compound  space group  system  method  remark  result
Ba2PtZrO6  Fm-3m  O vacancy  r2SCAN with HSE06 band edges  further charges may be stable  unpaired electron number in the q = +2 state 0.00; unpaired electron number in the q = +1 state 1; unpaired electron number in the q = 0 state 0.00
double perovskite O<sub>6</sub>ScSr<sub>2</sub>Ta  P2<sub>1</sub>/c, no. 14  vanadium replacing scandium  r2SCAN with HSE06 band edges  -  unpaired electron number in the q = +2 state 0.00; unpaired electron number in the q = +1 state 1; unpaired electron number in the q = 0 state 2; unpaired electron number in the q = -1 state 3
Al<sub>2</sub>S<sub>4</sub>Sr  Fddd, no. 70  sulfur self-interstitial  r2SCAN with HSE06 band edges  -  unpaired electron number in the q = +2 state 0.00; unpaired electron number in the q = +1 state 1; unpaired electron number in the q = 0 state 0.00; unpaired electron number in the q = -2 state 0.00
Cl<sub>2</sub>Hg<sub>2</sub>O<sub>2</sub>Sr  P2<sub>1</sub>/c, no. 14  lithium replacing mercury, 4e site (0.4, 0.67, 0.37)  r2SCAN with HSE06 band edges  -  unpaired electron number in the q = +2 state 1; unpaired electron number in the q = +1 state 0.00; unpaired electron number in the q = 0 state 1; unpaired electron number in the q = -1 state 0.00